First-principles data

With DFT (r2SCAN), we obtain for Chevrel-phase HgMo6S8 an abs. cross section per particle volume (small sphere in water, 400–700 nm) of 10 μm²/μm³ and an abs. cross section per particle volume (small sphere in water, 700–1350 nm) of 3.4 μm²/μm³.

Calculations on Ca2Cu5Zn4 in No. 69 with DFT (r2SCAN) yield an abs. cross section per particle volume (small sphere in water, 400–700 nm) of 26 μm²/μm³ and an abs. cross section per particle volume (small sphere in water, 700–1350 nm) of 3.8 μm²/μm³.

Calculations on ordered Sr0.5Ca0.5PtZn in No. 164 with DFT (r2SCAN) yield an abs. cross section per particle volume (small sphere in water, 400–700 nm) of 20 μm²/μm³ and an abs. cross section per particle volume (small sphere in water, 700–1350 nm) of 10 μm²/μm³.

With DFT (r2SCAN), we obtain for Ba2Pd3Ga2 in C2/m an abs. cross section per particle volume (small sphere in water, 400–700 nm) of 21 μm²/μm³ and an abs. cross section per particle volume (small sphere in water, 700–1350 nm) of 6.9 μm²/μm³.

With DFT (r2SCAN), we obtain for Hf2MnFe in No. 225 an abs. cross section per particle volume (small sphere in water, 400–700 nm) of 17 μm²/μm³ and an abs. cross section per particle volume (small sphere in water, 700–1350 nm) of 8.2 μm²/μm³.

Calculations on YbRh6As4 in P-6m2 with DFT (r2SCAN) yield an abs. cross section per particle volume (small sphere in water, 400–700 nm) of 13 μm²/μm³ and an abs. cross section per particle volume (small sphere in water, 700–1350 nm) of 5.2 μm²/μm³.

Calculations on Mg5Ag6Sn in No. 65 with DFT (r2SCAN) yield an abs. cross section per particle volume (small sphere in water, 400–700 nm) of 11 μm²/μm³ and an abs. cross section per particle volume (small sphere in water, 700–1350 nm) of 3.6 μm²/μm³.

With DFT (r2SCAN), we obtain for NiRu3P8 in P2/m an abs. cross section per particle volume (small sphere in water, 400–700 nm) of 5.7 μm²/μm³ and an abs. cross section per particle volume (small sphere in water, 700–1350 nm) of 3.0 μm²/μm³.

Calculations on SnAsSe3 in P63mc with r²SCAN+rVV10 yield an abs. cross section per particle volume (small sphere in water, 400–700 nm) of 8.9 μm²/μm³ and an abs. cross section per particle volume (small sphere in water, 700–1350 nm) of 2.4 μm²/μm³.

With DFT (r2SCAN), we obtain for ScCuAuIn in No. 216 an abs. cross section per particle volume (small sphere in water, 400–700 nm) of 18 μm²/μm³ and an abs. cross section per particle volume (small sphere in water, 700–1350 nm) of 5.0 μm²/μm³.

Calculations on Ag6ZnGa in No. 2 with DFT (r2SCAN) yield an abs. cross section per particle volume (small sphere in water, 400–700 nm) of 20 μm²/μm³ and an abs. cross section per particle volume (small sphere in water, 700–1350 nm) of 2.1 μm²/μm³.

Calculations on Mg2Ir2AgZn5 in No. 127 with DFT (r2SCAN) yield an abs. cross section per particle volume (small sphere in water, 400–700 nm) of 20 μm²/μm³ and an abs. cross section per particle volume (small sphere in water, 700–1350 nm) of 4.5 μm²/μm³.

With DFT (r2SCAN), we obtain for Mg2RuRhAs2 in No. 72 an abs. cross section per particle volume (small sphere in water, 400–700 nm) of 13 μm²/μm³ and an abs. cross section per particle volume (small sphere in water, 700–1350 nm) of 9.0 μm²/μm³.

Calculations on HfZr5N3 in No. 65 with DFT (r2SCAN) yield an abs. cross section per particle volume (small sphere in water, 400–700 nm) of 17 μm²/μm³ and an abs. cross section per particle volume (small sphere in water, 700–1350 nm) of 7.7 μm²/μm³.

Calculations on LaCu2Ge2 in No. 129 with DFT (r2SCAN) yield an abs. cross section per particle volume (small sphere in water, 400–700 nm) of 16 μm²/μm³ and an abs. cross section per particle volume (small sphere in water, 700–1350 nm) of 7.6 μm²/μm³.

With DFT (r2SCAN), we obtain for Zr6ZnO in No. 2 an abs. cross section per particle volume (small sphere in water, 400–700 nm) of 13 μm²/μm³ and an abs. cross section per particle volume (small sphere in water, 700–1350 nm) of 4.4 μm²/μm³.

Calculations on Rh3Zn2Si2 in No. 166 with DFT (r2SCAN) yield an abs. cross section per particle volume (small sphere in water, 400–700 nm) of 21 μm²/μm³ and an abs. cross section per particle volume (small sphere in water, 700–1350 nm) of 7.7 μm²/μm³.

With DFT (r2SCAN), we obtain for Ba2Pd6GaSi in No. 12 an abs. cross section per particle volume (small sphere in water, 400–700 nm) of 18 μm²/μm³ and an abs. cross section per particle volume (small sphere in water, 700–1350 nm) of 6.7 μm²/μm³.

With DFT (r2SCAN), we obtain for Y3Ir8Zn in No. 160 an abs. cross section per particle volume (small sphere in water, 400–700 nm) of 12 μm²/μm³ and an abs. cross section per particle volume (small sphere in water, 700–1350 nm) of 3.1 μm²/μm³.

Calculations on BaAuTe2 in No. 122 with r²SCAN+rVV10 yield an abs. cross section per particle volume (small sphere in water, 400–700 nm) of 9.3 μm²/μm³ and an abs. cross section per particle volume (small sphere in water, 700–1350 nm) of 3.7 μm²/μm³.

Calculations on LaAuN in No. 129 with DFT (r2SCAN) yield an abs. cross section per particle volume (small sphere in water, 400–700 nm) of 15 μm²/μm³ and an abs. cross section per particle volume (small sphere in water, 700–1350 nm) of 10 μm²/μm³.

With DFT (r2SCAN), we obtain for Y2AgC in R-3m an abs. cross section per particle volume (small sphere in water, 400–700 nm) of 18 μm²/μm³ and an abs. cross section per particle volume (small sphere in water, 700–1350 nm) of 6.0 μm²/μm³.

With DFT (r2SCAN), we obtain for TiReSi in P-62m an abs. cross section per particle volume (small sphere in water, 400–700 nm) of 7.7 μm²/μm³ and an abs. cross section per particle volume (small sphere in water, 700–1350 nm) of 2.2 μm²/μm³.

Calculations on AmOCl in No. 129 with DFT (r2SCAN) yield an abs. cross section per particle volume (small sphere in water, 400–700 nm) of 0.56 μm²/μm³ and an abs. cross section per particle volume (small sphere in water, 700–1350 nm) of 2.9 μm²/μm³.

Calculations on Zr2Ni2In in No. 65 with DFT (r2SCAN) yield an abs. cross section per particle volume (small sphere in water, 400–700 nm) of 13 μm²/μm³ and an abs. cross section per particle volume (small sphere in water, 700–1350 nm) of 5.6 μm²/μm³.

Calculations on La2Ga3Si2 in No. 12 with DFT (r2SCAN) yield an abs. cross section per particle volume (small sphere in water, 400–700 nm) of 13 μm²/μm³ and an abs. cross section per particle volume (small sphere in water, 700–1350 nm) of 4.0 μm²/μm³.

Calculations on NbPt3Al2 in No. 123 with DFT (r2SCAN) yield an abs. cross section per particle volume (small sphere in water, 400–700 nm) of 15 μm²/μm³ and an abs. cross section per particle volume (small sphere in water, 700–1350 nm) of 5.4 μm²/μm³.

Calculations on Pd4Se in No. 114 with DFT (r2SCAN) yield an abs. cross section per particle volume (small sphere in water, 400–700 nm) of 17 μm²/μm³ and an abs. cross section per particle volume (small sphere in water, 700–1350 nm) of 5.5 μm²/μm³.

With DFT (r2SCAN), we obtain for Sc3TiRu4 in R-3m an abs. cross section per particle volume (small sphere in water, 400–700 nm) of 11 μm²/μm³ and an abs. cross section per particle volume (small sphere in water, 700–1350 nm) of 9.1 μm²/μm³.

Calculations on L12 TmAl3 with DFT (r2SCAN) yield an abs. cross section per particle volume (small sphere in water, 400–700 nm) of 8.8 μm²/μm³ and an abs. cross section per particle volume (small sphere in water, 700–1350 nm) of 5.4 μm²/μm³.

Calculations on Sc6Rh5Cu in No. 71 with DFT (r2SCAN) yield an abs. cross section per particle volume (small sphere in water, 400–700 nm) of 23 μm²/μm³ and an abs. cross section per particle volume (small sphere in water, 700–1350 nm) of 6.1 μm²/μm³.

Calculations on Pd2PtZn4 in No. 65 with DFT (r2SCAN) yield an abs. cross section per particle volume (small sphere in water, 400–700 nm) of 24 μm²/μm³ and an abs. cross section per particle volume (small sphere in water, 700–1350 nm) of 3.3 μm²/μm³.